Simulation summary

1. ScIn3 (space group I4/mmm): r2SCAN N(E) within ~0.2 eV of E_F 0.522 states/eV per atom, ⟨v_F⟩ 7.276 10⁵ m/s, direction-averaged Drude plasma frequency 5.892 eV, bare in-plane plasma frequency ω_p,ab 5.708 eV, unscreened plasma frequency along c 6.245 eV, directionally averaged resistivity–mean free path product 11.01 10⁻¹⁶ Ω m²